crystal  space group  functional  result
VZr4Ti3Si8  Pm, no. 6  DFT-PBE  conventional cell volume 259.2 Å³; number of atoms in the cell 16
CdPbS2  P-4m2  PET-MAD-S 1.6 (machine-learned potential)  unit-cell volume (4 atoms) 120.6 Å³
Sn5S3Se7  P3m1, no. 156  rev-vdW-DF2  unit cell volume (15 atoms) 379.2 Å³
Cs2AgSbI6  P4/mmm, no. 123  DFT-PBE  unit-cell volume 455.6 Å³; number of atoms in the cell 10
K2NbF7  P21/c, no. 14  DFT (r2SCAN)  unit cell volume (40 atoms) 622.0 Å³
KAs4O6Br  P6/mmm, no. 191  r2SCAN+rVV10  unit cell volume 210.4 Å³; number of formula units Z 1
MgBe8C3N2  P-3m1, no. 164  DFT (r2SCAN)  volume of the conventional unit cell (Z = 2) 197.1 Å³
Cr2CoGa  Fm-3m, no. 225  SevenNet-l3i5 (machine-learned potential)  volume of the conventional unit cell 198.1 Å³; number of atoms in the cell 16
Fe4Ir2GaSn  P-4m2, no. 115  DFT (r2SCAN)  cell volume 110.1 Å³; number of formula units Z 1
Mg2CdNd  Fm-3m, no. 225  MACE-MPA-0 (machine-learned potential)  unit cell volume 382.3 Å³; number of formula units Z 4
2H-WTe2  -  rVV10  unit cell volume (6 atoms) 159.0 Å³; volume per atom 26.50 Å³
AgAsSe2  R-3m, no. 166  HSEsol  cell volume V (hexagonal axes, 12 atoms) 248.0 Å³